When monoclinic ZnNiAu$_{2}$O$_{6}$ [C2/c, No. 15] is calculated with r2SCAN+U, the cell volume V (Z = 4) is 463.6 Å³. We ran SevenNet-0+D3(BJ) (machine-learned potential) on β-Ga$_{2}$O$_{3}$ [C2/m, No. 12] and found that its cell volume V is 215.1 Å³ and its number of formula units Z is 4. When cubic CdTaSbO$_{6}$ [F$\bar{4}$3m, No. 216] is calculated with DFT-PBE, the cell volume V (36 atoms) is 495.8 Å³. We ran DFT-HSE06 on rhombohedral BaSrBi$_{2}$O$_{6}$ [R3, No. 146] and found that its cell volume V (hexagonal axes) is 480.9 Å³ and its number of formula units Z is 3. We ran DFT-HSE06 on trigonal LaScWO$_{6}$ [P312, No. 149] and found that its cell volume V (9 atoms) is 125.0 Å³ and its volume per atom is 13.89 Å³. We ran SCAN on Mg2AsH [R-3m] and found that its cell volume V (hexagonal axes) is 259.8 Å³, its number of formula units Z is 3 and its volume per atom is 21.65 Å³. We ran MACE-MPA-0+D3(BJ) (machine-learned potential) on CaMg2I6 [C2/m] and found that its cell volume V is 644.5 Å³ and its number of atoms in the cell is 18. When orthorhombic CaIrCu [Imma, No. 74] is calculated with DFT-PBEsol, the cell volume V is 200.5 Å³ and the number of atoms in the cell is 12. When orthorhombic HfTi$_{3}$O$_{8}$ [Cmmm, No. 65] is calculated with GFN1-xTB (tight binding), the cell volume V is 232.4 Å³, the number of formula units Z is 2 and the volume per atom is 9.685 Å³. We ran DFT-r2SCAN on orthorhombic AgAl$_{7}$ [Fmmm, No. 69] and found that its cell volume V (Z = 4) is 518.7 Å³ and its volume per atom is 16.21 Å³. When triclinic Pb$_{2}$SnMgS$_{4}$ [P$\bar{1}$, No. 2] is calculated with DFT-PBEsol, the cell volume V (8 atoms) is 185.6 Å³. We ran DFT-r2SCAN on monoclinic FePt$_{2}$Ni$_{6}$ [C2/m, No. 12] and found that its cell volume V is 213.9 Å³, its number of atoms in the cell is 18 and its volume per atom is 11.88 Å³. We ran DFT-r2SCAN on Rh2ErSi2 [I4/mmm, No. 139] and found that its cell volume V is 160.0 Å³ and its number of atoms in the cell is 10. We ran DFT-r2SCAN on orthorhombic Ba$_{2}$AuSn$_{3}$ [Fmmm, No. 69] and found that its cell volume V is 1623 Å³, its number of atoms in the cell is 48 and its volume per atom is 33.82 Å³. When AgNbO3 [Cmcm] is calculated with r2SCAN+rVV10, the cell volume V (40 atoms) is 479.6 Å³. We ran Tersoff (force field) on wurtzite GaAs [P63mc] and found that its cell volume V is 90.31 Å³ and its number of formula units Z is 2. When cubic Ni$_{7}$Hg [Fm$\bar{3}$m, No. 225] is calculated with DFT-PBEsol, the cell volume V is 368.4 Å³ and the number of formula units Z is 4. We ran DFT-PBE on cubic NaPd$_{6}$Pb [Fm$\bar{3}$m, No. 225] and found that its cell volume V (32 atoms) is 537.6 Å³ and its volume per atom is 16.80 Å³. We ran DFT-r2SCAN on AlOF [Cmcm] and found that its cell volume V is 248.6 Å³, its number of formula units Z is 8 and its volume per atom is 10.36 Å³. We ran PET-OMAD-S (machine-learned potential) on Au2Tl3Ga [Fmm2] and found that its cell volume V (Z = 4) is 544.4 Å³. When CaPtAl [Pnma] is calculated with PET-OMat-S (machine-learned potential), the cell volume V (12 atoms) is 243.8 Å³. When orthorhombic NaZn$_{2}$F$_{5}$ [Cmcm, No. 63] is calculated with r2SCAN+rVV10, the cell volume V is 395.8 Å³, the number of formula units Z is 4 and the volume per atom is 12.37 Å³. We ran r2SCAN+rVV10 on orthorhombic Sc$_{2}$MnRh$_{3}$ [Cmmm, No. 65] and found that its cell volume V (Z = 2) is 185.7 Å³ and its volume per atom is 15.47 Å³. We ran DFT-HSE06 on Ni5Au [Cmmm] (remark: doubtful: the cell isn't fully relaxed) and found that its cell volume V is 148.9 Å³ and its number of formula units Z is 2.